Within PBEsol, rutile-type silica is found to have a cell volume (6 atoms) of 47.78 Å³ and a volume per atom of 7.963 Å³.
V3Co20B6 (Fm-3m, No. 225) was studied in r²SCAN, where its cell volume equals 1117 Å³, its number of formula units Z equals 4 and its volume per atom equals 9.630 Å³.
Within rigid-ion Morse (force field), calcio-olivine (dicalcium silicate) is found to have a cell volume (Z = 4) of 387.9 Å³.
InGa3N4 (P3m1, No. 156) was studied in PBE, where its cell volume equals 102.4 Å³ and its number of atoms in the cell equals 8.
beta-LiPb was studied in r2SCAN+rVV10, where its cell volume (Z = 1) equals 43.62 Å³ and its volume per atom equals 21.81 Å³.
Within PBEsol, divanadium nitride (V2N) (P-3m1, No. 164) is found to have a cell volume (Z = 1) of 30.81 Å³ and a volume per atom of 10.27 Å³.
Ti2PtIrCu2Al2 (P-4m2, No. 115) was studied in SG4, where its cell volume (8 atoms) equals 111.5 Å³ and its volume per atom equals 13.94 Å³.
Within r²SCAN, AcBS3 (Pna21, No. 33) is found to have a cell volume of 458.8 Å³ and a number of atoms in the cell of 20.
Within rev-vdW-DF2, millerite (NiS) (R3m) is found to have a cell volume (hexagonal axes) of 246.2 Å³ and a number of formula units Z of 9.
Sc3Ga4Al2 (C2/m) was studied in r²SCAN, where its cell volume (Z = 2) equals 318.2 Å³.
Within MACE-MPA-0 (machine-learned potential), Cd3STe2 (C2) is found to have a cell volume (Z = 2) of 347.4 Å³ and a volume per atom of 28.95 Å³.
tristrontium dibismuthide (Sr3Bi2) (R-3c, No. 167) was studied in MACE-MPA-0 (machine-learned potential), where its cell volume (hexagonal axes) equals 1392 Å³ and its number of formula units Z equals 6.
IrPb2 (C2/m, No. 12) was studied in PBEsol, where its cell volume equals 274.1 Å³, its number of atoms in the cell equals 12 and its volume per atom equals 22.84 Å³.
CrMnSe4 (C2/m, No. 12) was studied in rVV10, where its cell volume (Z = 2) equals 252.4 Å³.
Zr4Ru8SnGe3 (Pm-3m, No. 221) was studied in r2SCAN-L, where its cell volume equals 253.1 Å³ and its number of atoms in the cell equals 16.
Within PET-MAD (a learned potential that was trained on r2SCAN), at its own relaxed structure and not DFT's, Zr5Ge3 (P63/mcm, No. 193) is found to have a cell volume (16 atoms) of 318.7 Å³.
BaMnAl3 (Pm-3m) was studied in PET-OMat-S (machine-learned potential), where its cell volume (5 atoms) equals 109.1 Å³.
Mg2AgInTe4 (I-42m) was studied in r2SCAN+D4, where its cell volume equals 535.6 Å³, its number of atoms in the cell equals 16 and its volume per atom equals 33.47 Å³.
Within r²SCAN, NaAg3Sc4S8 (R3m, No. 160) is found to have a cell volume (hexagonal axes) of 993.6 Å³, a number of formula units Z of 3 and a volume per atom of 20.70 Å³.
Ga7PAs6 (R3m) was studied in SevenNet-0 (machine-learned potential), where its cell volume (hexagonal axes) equals 979.5 Å³ and its number of atoms in the cell equals 42.
Within r²SCAN, HfMoGe (Pnma, No. 62) is found to have a cell volume of 204.9 Å³ and a number of formula units Z of 4.
Within PET-MAD-S 1.6 (machine-learned potential), coloradoite (mercury telluride) is found to have a cell volume of 284.8 Å³ and a number of formula units Z of 4.
BiGa4AlN6 (P3m1, No. 156) was studied in PBE, where its cell volume equals 154.2 Å³, its number of formula units Z equals 1 and its volume per atom equals 12.85 Å³.
Within r²SCAN, Cu2MgCl4 (P-42m, No. 111) is found to have a cell volume (Z = 1) of 155.0 Å³ and a volume per atom of 22.14 Å³.